Simulation summary

According to r²SCAN, Al7BN8 (No. 8) has a total magnetic moment of 0.00 μB/formula unit.
At the GGA-PBEsol level, Sm2Cu2In (No. 65) (remark: another spin order may be lower) shows a magnetic moment of 11.83 μB per formula unit.